First-principles data

At the r²SCAN+rVV10 level, VS3 (space group P21/m) shows a shear modulus of elasticity of 25.3 GPa, an E-modulus of 63.6 GPa, a lateral contraction ratio ν of 0.26, a ρ of 3.43 g/cm³, a B of 38.6 GPa and an A_U of 3.7. According to r2SCAN, BaAsO₃ (space group P1) has a distance between the nearest arsenic and oxygen atoms of 1.67 Å and a distance between the nearest barium and oxygen atoms of 2.63 Å. According to r2SCAN, BaAgAu2Ga (space group I-4m2) has an average volume per atom of 23.9 Å3/atom. According to r²SCAN with HSE06 band edges, Oᵢ in CaSn(BO₃)₂ (space group R-3) (in the growth that favours it most) (remark: further charges may be stable) has a defect formation enthalpy with the Fermi energy at midgap of 3.13 eV. According to r2SCAN, ErP (space group Fm-3m) has a heat of formation of -1.87 eV atom⁻¹. At the r²SCAN+U level, MnRhO₄ (space group P-42₁m) shows a heat of formation of -1.43 eV atom⁻¹. At the r2SCAN level, Hf3O3N2 (space group Cmcm) shows a band gap pressure coefficient of 6.6 meV/GPa, a computed derivative of the band gap with respect to ln V of -1.28 eV, a computed a_V (lowest direct gap) of -1.41 eV and a B of 194 GPa. According to PBEsol, Sr₂AlGeP (space group P2₁/m) has a computed VBM–CBM gap of 0.16 eV. At the r²SCAN + spin-orbit coupling level, valence-band holes in Ca₂BiSbO₆ (space group R3) shows a (PF/τ)_max (300 K) of 22 ×10¹⁰ W/(m K² s), a (PF/τ)_max (600 K) of 30 ×10¹⁰ W/(m K² s) and a (PF/τ)_max (900 K) of 30 ×10¹⁰ W/(m K² s). According to HSE06, LiBeAs (space group P6₃/mmc) (remark: doubtful: it includes the strain energy of another functional's geometry) has a heat of formation of -0.03 eV atom⁻¹. At the HSE06 level, YSc2PuO8 (space group Cmmm) shows a computed minimum direct energy gap of 2.71 eV. At the HSE06 level, Hᵢ in akimotoite (magnesium metasilicate) shows a (+/-) transition level above the valence band of 5.93 eV and a (+/-) transition level below the conduction band of 2.21 eV. At the r2SCAN level, the Bi 4f core level of Bi₂In₄S₉ (space group P2₁/m) (reference: bismuth, in space group 166) shows a binding energy with respect to the top of the valence band of 157.37 eV, a XPS binding energy shift of 0.37 eV, a ΔBE (initial-state contribution) of -0.22 eV and a core-level shift due to final-state effects of 0.59 eV. At the r²SCAN+rVV10 level, N(O) (next to 3 Cd and 1 Zn) in CdZnO₂ (space group R3m) (1 in 16) shows a cell spin magnetic moment of 1.031 Bohr magnetons and a maximum atom-resolved spin moment of 0.585 Bohr magnetons. At the r2SCAN level, PrPtSb (space group P6₃mc) shows a number of 5d electrons per praseodymium atom in filled states of 2.1, a centre of gravity of the occupied Pr 5d states with respect to the Fermi energy of -2.93 eV, a number of 5d electrons per platinum atom in filled states of 9.1, a centre of gravity of the occupied Pt 5d states with respect to the Fermi energy of -3.53 eV, a number of 5s electrons per antimony atom in filled states of 1.5 and a centre of gravity of the occupied Sb 5s states with respect to the Fermi energy of -10.32 eV. According to r²SCAN+rVV10, Pm-3m BaZrO3(110) on Fm-3m BaF2(110) has a work of separation of 1.16 J m⁻², a minimum atom–atom distance between film and substrate of 2.21 Å and an interfacial dipole of 0.377 eV. According to r²SCAN+rVV10, CsRbSn₂As₂ (space group P3m1) has a m_e* (DOS) of 0.13 m_0, an effective conduction band density of states (300 K) of 1.2e+18 cm^-3, a CB1–CB2 separation of 0.50 eV, an effective hole mass of 0.37 m_0, an effective hole mass for density of states calculations of 0.98 m_0 and an effective density of states in the valence band at 300 K of 2.4e+19 cm^-3. At the CHGNet 0.3.0 (machine-learned potential) level, PdNi₂In (space group P4/mmm) (+1% biaxial strain in the (001) plane) shows a strain energy per atom of 0.922 meV/atom and a half-trace of the in-plane stress tensor (compression negative) of 0.874 GPa. According to r²SCAN+U, FeInTeO6 (space group P42nm) has a largest phonon frequency in the Brillouin zone of 774 cm⁻¹, a phonon band center of 382 cm⁻¹, a θ_D (from mean phonon frequency) of 734 K, a maximum phonon gap of 20 cm⁻¹, a vibrational energy at 0 K of 71.1 meV/atom and a c_v at 298 K of 0.422 J/g·K. According to r2SCAN, RhAg2Zn3 (space group Cmmm) has an electronic DOS at the Fermi energy of 0.27 per eV per atom. At the r2SCAN level, LiPa₃O₈ (space group P-62c) shows a heat of formation of -3.65 eV atom⁻¹. According to PET-OMat-S (machine-learned potential), Cd₂HgS₂Te (space group P3m1) has an average volume per atom of 29.6 Å3/atom. According to r²SCAN and HSE06, Gd₇YO₁₂ (space group I2₁2₁2₁) has a high-frequency dielectric constant of 3.67, an ε_ionic of 10.4, a refractive index (RI) of 1.92, a linear birefringence of 0.000, a below-bandgap Fresnel reflectance of 0.099 and an electronic contribution to the polarizability of 35.2 Å³ per formula unit. According to HSE06, S on O's site next to Ta on Hf's site in monoclinic HfO2 (space group P21/c) (remark: the host may rearrange around S_O–Ta_Hf(+7); S_O–Ta_Hf(+7) may not be converged; a level of S_O–Ta_Hf may be missing) has a net spin moment at charge +7 of 0 Bohr magnetons. According to LDA, WH (tungsten monohydride) (space group P6₃/mmc) has a lowest Γ-point phonon frequency excluding acoustic modes (imaginary reported as negative) of 145.7 cm⁻¹. At the PBEsol level, RbCuInF₆ (space group P312) shows a maximum atom-resolved spin moment of 0.746 Bohr magnetons. At the r²SCAN+rVV10 level, PtSe₄ (space group P2₁/c) shows a F_vib(50 K) of 27 meV/atom, a F_vib(100 K) of 23 meV/atom, a F_vib(200 K) of 1 meV/atom, a F_vib(298 K) of -31 meV/atom, a F_vib(600 K) of -175 meV/atom and a F_vib(1000 K) of -424 meV/atom. At the r²SCAN+rVV10 level, La₃Bi₂Se (space group P-3m1) (remark: metallic, and in good metals electrons carry most of the heat) shows a Pugh's ratio B/G of 1.78, a longitudinal wave speed c_L of 3.70 km s⁻¹, a transverse elastic wave velocity v_t of 2.10 km s⁻¹, a Debye sound velocity v_D of 2.33 km s⁻¹, a Debye characteristic temperature of 216 K and a κ_L,min of 0.42 W/m-K. According to PET-OMat-S (machine-learned potential), Pt₃Al (space group Cmmm) has an average volume per atom of 15.2 Å3/atom. At the r²SCAN with HSE06 band edges level, V on Si's site in 3C-SiC (space group F-43m) (remark: further charges may be stable) shows a (+/0) donor level above the valence band of 1.40 eV and a (+/0) donor level below the conduction band of 0.83 eV. Experimentally, SiC (3C, F-43m) has a defect level above the valence band of 1.7 eV (for V, donor, Si site, optical photoionization threshold, p-type, photo-EPR threshold) and a defect level below the conduction band of 0.66 eV (for V, 300 K, donor). According to HSE06, C(O) in α-quartz-type boron arsenate (site 6c at 0.13 0.72 0.29) (remark: further charges may be stable) has a (-/2-) double acceptor level above the valence band of 5.30 eV and a (-/2-) double acceptor level below the conduction band of 1.27 eV. At the HSE06 level, Sc(Zr) in HfZrTiPd₄As₄ (space group Pm) (1 in 4) (remark: doubtful: it includes the strain energy of another functional's geometry) shows an energy of substitution of -0.17 eV.